Simulation summary

CuAgLi in No. 156 was studied in LDA, where its average volume per atom equals 13.5 Å³ per atom.

Within vdW-DF3-opt2, Al₄TeSeS₂ in No. 160 is found to have an average volume per atom of 24.8 Å³ per atom.